{"formula": "YMg3Rh8", "sg": "R3m", "xc": "r2SCAN meta-GGA", "reflectivity at 450 nm [%]": 65, "reflectivity at 550 nm [%]": 71, "reflectivity at 633 nm [%]": 72, "reflectivity at 650 nm [%]": 73}
{"formula": "CH7ClCuN2O6", "sg": "Pnma", "xc": "r²SCAN+U+rVV10", "Néel temperature TN [K]": 7.2, "mean-field transition temperature TMF [K]": 16, "Curie–Weiss temperature [K]": 6.1}
{"formula": "Ti3Ni4In", "sg": "P4/mmm", "xc": "r2SCAN meta-GGA", "formation energy per atom [eV atom⁻¹]": -0.35}
{"formula": "Ba5LaPt4", "sg": "C2/m", "xc": "r2SCAN meta-GGA", "unscreened Drude plasma energy [eV]": 2.37, "minimum Drude plasma frequency over polarization directions [eV]": 2.22, "lowest plasmon energy [eV]": 6.55, "localized surface plasmon resonance quality factor −ε1/ε2 at 633 nm": 0.08, "solar-weighted absorptance of an optically thick sample [%]": 56, "daylight transmission at 10 nm thickness [%]": 56}
{"formula": "CuS2O7", "sg": "P-1", "xc": "r2SCAN meta-GGA", "stiffness coefficient c44 [GPa]": 20.0, "stiffness coefficient c55 [GPa]": 28.7, "stiffness coefficient c66 [GPa]": 20.9, "stiffness coefficient c14 [GPa]": -6.4, "stiffness coefficient c15 [GPa]": -11.6, "stiffness coefficient c16 [GPa]": 5.2}
{"formula": "Nb4SiSb2", "sg": "I4/mcm", "xc": "r2SCAN meta-GGA", "G-modulus [GPa]": 81, "Young's modulus [GPa]": 202}
{"formula": "h-BN", "sg": "P63/mmc", "case": "under +1.5% shear between [0001] and [1-100]", "xc": "r²SCAN+rVV10", "lowest optical phonon frequency at Γ (imaginary shown as negative) [cm⁻¹]": 52.66}
{"formula": "Ga7Te10", "sg": "R32", "xc": "r²SCAN+rVV10 and r²SCAN", "remark": "signs depend on the cell's orientation", "d11 coefficient [pC/N]": -0.6, "d14 coefficient [pC/N]": 2.3}
{"formula": "PbSe2", "sg": "Pa-3", "xc": "r²SCAN and r²SCAN+rVV10", "ωLO,max [cm⁻¹]": 129}
{"formula": "10H-ZnS", "sg": "P63mc", "case": "Zn on S's site, site 2a at 0 0 0.28, in the growth that favours it most", "xc": "r²SCAN with HSE06 band edges", "formation energy (charge +2, Fermi level at VBM) [eV]": -0.66, "formation energy (charge +1, Fermi level at VBM) [eV]": 1.08, "formation energy (charge 0, Fermi level at VBM) [eV]": 3.04, "formation energy (charge -1, Fermi level at VBM) [eV]": 5.93, "formation energy (charge -2, Fermi level at VBM) [eV]": 9.36}
{"formula": "Mg3AlB8", "sg": "P6/mmm", "case": "Mg_{Al}^0 center, 48-atom supercell", "xc": "mBEEF", "N(E) within ~0.4 eV of EF [states/eV per atom]": 0.179}
{"formula": "Ti2TaGe", "sg": "P4/mmm", "xc": "r2SCAN meta-GGA", "electron occupation of the 4p subshell per germanium atom": 3.2, "centroid of the occupied Ge 4p PDOS (EF = 0) [eV]": -3.05}